First-principles data

SrCaAl2O5 (Cm) by rigid-ion Morse (force field) => volume 11.9 Å³/atom
TcCuAl2 (Fm-3m) by linear response in r2SCAN => electron-phonon interaction constant λ 0.38
Ga2Te3 (I41md), mobile holes (h⁺) by r2SCAN + spin-orbit coupling (remark: The undoped crystal's own electrons and holes change the coefficient by 10 μV/K or more up to 10¹⁸ per cm³ at 900 K, and the second set's often at heavier doping and lower temperature too. Those values hang on the gap, and on giving electrons and holes the same relaxation time. r2SCAN usually makes a gap too narrow. HSE06 gives these bands a gap of 1.41 eV) => S (600 K, doping 1e+18 cm⁻³) 512 μV K⁻¹, S (600 K, doping 1e+19 cm⁻³) 320 μV K⁻¹, S (600 K, doping 1e+20 cm⁻³) 164 μV K⁻¹, S (600 K, doping 1e+21 cm⁻³) 68 μV K⁻¹
MgTi6S12 (C2/m) by r2SCAN => 3d orbital population per Ti atom (occupied states) 2.7, 3p orbital population per S atom (occupied states) 4.6, centroid of the occupied S 3p PDOS (EF = 0) -3.63 eV
Ca2Pd3Ge (R-3m) by r2SCAN => shear modulus G 36 GPa, Young's modulus of elasticity 97 GPa
WRh4Ir2 (C2/m) by r2SCAN => real part of the dielectric constant at a wavelength of 633 nm -21, imaginary part of the relative permittivity at 633 nm 40
HfPd9Sb2 (P4/mmm) by r2SCAN => perceptual lightness L* 82, CIE 1976 a* coordinate -2, b* coordinate in CIELAB colour space 4, colour coordinate C* (CIELAB) 4
NbPSe (Immm) by r2SCAN => absorption cross section per unit volume of a small sphere in water from 400 to 700 nm 9.6 μm²/μm³, absorption cross section per unit volume of a small sphere in water from 700 to 1350 nm 4.8 μm²/μm³
MnPd (P4/mmm), +1% biaxial strain in the (001) plane by HSE06 (remark: not the ground state) => computed energy gap 0.00 eV
Ca3YNP2 (Immm), +1.5% uniaxial strain along [001], other dimensions held by r2SCAN => conduction-band effective mass 0.30 mₑ
MgSiS3 (R-3) by r2SCAN+D3(BJ) => lowest optical-branch frequency at the BZ center (negative for an imaginary mode) 162.4 cm⁻¹
Cu3Zn3(AsO4)4 (P21/c) by r2SCAN+U => ΔE_hull 25 meV atom⁻¹, ρ_calc 5.01 g/cm³
Gd4FeO4Se4 (C2/m) by r2SCAN => magnetic moment per atom 0.00 Bohr magnetons per atom
Mn3Co5Ni2 (P4/mmm), (110) face, 3.4 Å film by HSE06 (remark: not the ground state; doubtful) => WF 4.03 eV
NiAgZn4 (C2/m) by r2SCAN => EFG tensor eigenvalue Vzz for Ni -1.35 ×10²¹ V/m², EFG asymmetry parameter η at the Ni site 0.36, modulus of the nickel nuclear quadrupole coupling e²Qq/h 5.27 MHz, highest Ni NQR frequency 2.69 MHz, EFG tensor eigenvalue Vzz for Ag -1.45 ×10²¹ V/m², EFG asymmetry parameter η at the Ag site 0.49
Y4CBi2 (I4/mmm) by r2SCAN+rVV10 => 4d orbital population per Y atom (occupied states) 2.0, 2p orbital population per C atom (occupied states) 3.3, centroid of the occupied C 2p PDOS (EF = 0) -2.79 eV, 6s orbital population per Bi atom (occupied states) 1.6, centroid of the occupied Bi 6s PDOS (EF = 0) -11.65 eV, 6p orbital population per Bi atom (occupied states) 3.8
HfTiInAl (P4mm) by r2SCAN+SOC => heat of formation -0.34 eV/atom
MgRhGe (I4/mmm) by r2SCAN => shear modulus G 52.4 GPa, Young's modulus of elasticity 134 GPa, Poisson's ratio 0.28, ρ_calc 6.52 g/cm³, K 104 GPa, AU 0.67
Ti2VTe4 (Cm) by r2SCAN => magnitude of the V spin magnetic moment with spin-orbit coupling 2.33 μB
LaPdBr (P-3m1) by r2SCAN+rVV10 => mean net atomic charge of La from Bader analysis 1.72 e, mean net atomic charge of Pd from Bader analysis -0.99 e, mean net atomic charge of Br from Bader analysis -0.73 e
Pb3GeBr8 (R-3m) by r2SCAN+rVV10 => dNN(Ge–Br) 2.87 Å, dNN(Pb–Br) 3.03 Å
La2ZrPd9 (P4/mmm) by r2SCAN => average Bader volume of La 18.0 Å3, average Bader volume of Zr 12.7 Å3, average Bader volume of Pd 18.1 Å3
CuPdZr2F11 (C2/m) by r2SCAN => magnetic moment per atom 0.13 Bohr magnetons per atom
Al0.63P0.3Si0.07O1.83 glass by r2SCAN+rVV10 (remark: a learned potential made the glass) => average Born effective charge of Al 2.84 e, average Born effective charge of O -1.67 e, average Born effective charge of P 3.51 e, average Born effective charge of Si 3.20 e
NbSiP (P4/nmm) by r2SCAN => computed energy gap 0.00 eV
CoZn3 (I4/mmm) by r2SCAN (remark: With all its spins parallel, the crystal lies 2.2 meV per spin above this order in r2SCAN, which is far less than in the model. So its spins don't follow the model, and none of these values can be relied on) => T_ord (mean field) 682 K, spin-wave bandwidth 409 meV
RbZnInAs2 (Pnma), wavelength: 940, thickness: 600, diameter: 5, bias: 1.2, gap: HSE06, bands: hse06 by AMSET (on HSE06's bands) => μe in the photodiode 1454.5 cm²/(V s), hole drift mobility in the photodiode 127.9 cm²/(V s)
Ta2NbMo (Fm-3m) by r2SCAN => average Bader volume of Ta 17.0 Å3, average Bader volume of Nb 16.3 Å3, average Bader volume of Mo 18.8 Å3
1T-VSe2 (P-3m1) by revPBE+D3 => volume 17.9 Å³/atom
Fe4Ga2O9 (C2/m) by r2SCAN => shear modulus G 67 GPa, Young's modulus of elasticity 177 GPa
CrAlB (Cmcm), spin-orbit: if heavy by r2SCAN => electron-phonon-coupling-weighted log-average phonon energy 41.1 meV, λ × mean-squared phonon energy from r2SCAN (SOC correction included, if any) 298 meV²
Hf3Co2Ru (P4/mmm) by r2SCAN => site-projected magnetic moment of Co 1.45 μB